Calculated properties

Within r²SCAN+rVV10, TeOF₂ [P2₁] is found to have a highest phonon frequency of 822 cm-1, a highest longitudinal phonon frequency at gamma of 819 cm-1, a mean phonon frequency of 297 cm-1, a Debye temperature of the mean phonon frequency of 570 K, a widest phonon gap of 80 cm-1 and a zero point energy of 55.2 meV/atom.

Within r²SCAN+rVV10, BaSrAuN [Cmcm] (remark: may be too low, without LO-TO splitting) is found to have a highest phonon frequency of 410 cm-1.

BaPt(SO₄)₂ [C2/m] was studied in r²SCAN, where its highest phonon frequency equals 1302 cm-1, its highest longitudinal phonon frequency at gamma equals 1300 cm-1, its mean phonon frequency equals 474 cm-1, its Debye temperature of the mean phonon frequency equals 910 K, its widest phonon gap equals 223 cm-1 and its zero point energy equals 88.2 meV/atom.

Within r²SCAN+U, V2Si2O7 [P-1] is found to have a highest phonon frequency of 1280 cm-1, a highest longitudinal phonon frequency at gamma of 1279 cm-1, a mean phonon frequency of 485 cm-1, a Debye temperature of the mean phonon frequency of 931 K, a widest phonon gap of 173 cm-1 and a zero point energy of 90.2 meV/atom.

LiLa₄NiO₈ [Cmmm] was studied in r²SCAN+U, where its highest phonon frequency equals 731 cm-1, its highest longitudinal phonon frequency at gamma equals 713 cm-1, its mean phonon frequency equals 296 cm-1, its Debye temperature of the mean phonon frequency equals 568 K, its widest phonon gap equals 0 cm-1 and its zero point energy equals 55.1 meV/atom.

Within r²SCAN, AgAsS [Pnma] (remark: may be too low, without LO-TO splitting) is found to have a highest phonon frequency of 394 cm-1.

Cu₃O₂F₂ [P2₁/c] was studied in r²SCAN, where its highest phonon frequency equals 664 cm-1, its highest longitudinal phonon frequency at gamma equals 664 cm-1, its mean phonon frequency equals 296 cm-1, its Debye temperature of the mean phonon frequency equals 568 K, its widest phonon gap equals 49 cm-1 and its zero point energy equals 55.1 meV/atom.

Within r²SCAN+rVV10, Ba₄TiSb₄ [P4₂/nmc] is found to have a highest phonon frequency of 270 cm-1, a highest longitudinal phonon frequency at gamma of 269 cm-1, a mean phonon frequency of 100 cm-1, a Debye temperature of the mean phonon frequency of 192 K, a widest phonon gap of 100 cm-1 and a zero point energy of 18.6 meV/atom.

NaP5 [Pnma] was studied in r²SCAN (remark: has imaginary modes), where its highest phonon frequency equals 497 cm-1.

Within r²SCAN, TiO(SO₄)·H₂O [P2₁2₁2₁] is found to have a highest phonon frequency of 3601 cm-1, a highest longitudinal phonon frequency at gamma of 3593 cm-1, a mean phonon frequency of 719 cm-1, a Debye temperature of the mean phonon frequency of 1380 K, a widest phonon gap of 1833 cm-1 and a zero point energy of 133.8 meV/atom.

Cm₆HfO₁₂ [R3̄] was studied in r²SCAN (remark: may be too low, without LO-TO splitting), where its highest phonon frequency equals 675 cm-1.

Within r²SCAN+U, double perovskite Ca₂FeSbO₆ is found to have a highest phonon frequency of 739 cm-1, a mean phonon frequency of 345 cm-1, a Debye temperature of the mean phonon frequency of 661 K, a widest phonon gap of 68 cm-1, a zero point energy of 64.1 meV/atom and an isochoric specific heat at 298 K of 0.551 J/(g K).

Within r²SCAN+rVV10, SrInAlTe4 [P4/nbm] is found to have a highest phonon frequency of 334 cm-1, a highest longitudinal phonon frequency at gamma of 334 cm-1, a mean phonon frequency of 124 cm-1, a Debye temperature of the mean phonon frequency of 239 K, a widest phonon gap of 91 cm-1 and a zero point energy of 23.1 meV/atom.

Within r²SCAN, BaCaGe [Pnma] is found to have a highest phonon frequency of 193 cm-1, a highest longitudinal phonon frequency at gamma of 193 cm-1, a mean phonon frequency of 112 cm-1, a Debye temperature of the mean phonon frequency of 215 K, a widest phonon gap of 9 cm-1 and a zero point energy of 20.8 meV/atom.

ZnRh₂Se₄ [Fd3̄m] was studied in r²SCAN, where its highest phonon frequency equals 272 cm-1, its highest longitudinal phonon frequency at gamma equals 272 cm-1, its mean phonon frequency equals 178 cm-1, its Debye temperature of the mean phonon frequency equals 342 K, its widest phonon gap equals 6 cm-1 and its zero point energy equals 33.2 meV/atom.

Within r²SCAN+rVV10, KNbH₂Cl₈ [P1̄] is found to have a highest phonon frequency of 2662 cm-1 and a highest longitudinal phonon frequency at gamma of 2662 cm-1.

Within r²SCAN+U, AlCrF₆ [R3̄] is found to have a highest phonon frequency of 757 cm-1, a highest longitudinal phonon frequency at gamma of 757 cm-1, a mean phonon frequency of 362 cm-1, a Debye temperature of the mean phonon frequency of 694 K, a widest phonon gap of 13 cm-1 and a zero point energy of 67.3 meV/atom.

Cs₃Fe₂S₄ [Pnma] was studied in r²SCAN+rVV10, where its highest phonon frequency equals 365 cm-1, its highest longitudinal phonon frequency at gamma equals 365 cm-1, its mean phonon frequency equals 159 cm-1, its Debye temperature of the mean phonon frequency equals 305 K, its widest phonon gap equals 45 cm-1 and its zero point energy equals 29.6 meV/atom.

Ba₂Mn₂OSe₂F₂ [I4/mmm] was studied in r²SCAN, where its highest phonon frequency equals 417 cm-1, its highest longitudinal phonon frequency at gamma equals 416 cm-1, its mean phonon frequency equals 167 cm-1, its Debye temperature of the mean phonon frequency equals 321 K, its widest phonon gap equals 0 cm-1 and its zero point energy equals 31.1 meV/atom.

CuHg₂AlS₄ [I4̄] was studied in r²SCAN, where its highest phonon frequency equals 451 cm-1, its highest longitudinal phonon frequency at gamma equals 448 cm-1, its mean phonon frequency equals 197 cm-1, its Debye temperature of the mean phonon frequency equals 377 K, its widest phonon gap equals 65 cm-1 and its zero point energy equals 36.6 meV/atom.

Cs₂Li₂TiO₄ [P1̄] was studied in r²SCAN, where its highest phonon frequency equals 799 cm-1, its highest longitudinal phonon frequency at gamma equals 799 cm-1, its mean phonon frequency equals 313 cm-1, its Debye temperature of the mean phonon frequency equals 601 K, its widest phonon gap equals 68 cm-1 and its zero point energy equals 58.3 meV/atom.

CdC₂H₃PO₃·H₂O [Pmn2₁] was studied in r²SCAN+rVV10, where its highest phonon frequency equals 3542 cm-1, its highest longitudinal phonon frequency at gamma equals 3542 cm-1, its mean phonon frequency equals 940 cm-1, its Debye temperature of the mean phonon frequency equals 1803 K, its widest phonon gap equals 1489 cm-1 and its zero point energy equals 174.8 meV/atom.

BeAl₂SiN₄ [I4̄2m] was studied in r²SCAN, where its highest phonon frequency equals 1013 cm-1, its highest longitudinal phonon frequency at gamma equals 1013 cm-1, its mean phonon frequency equals 574 cm-1, its Debye temperature of the mean phonon frequency equals 1101 K, its widest phonon gap equals 0 cm-1 and its zero point energy equals 106.7 meV/atom.

La₂CuPdO₆ [P2₁/c] was studied in r²SCAN (remark: has imaginary modes; may be too low, without LO-TO splitting), where its highest phonon frequency equals 557 cm-1.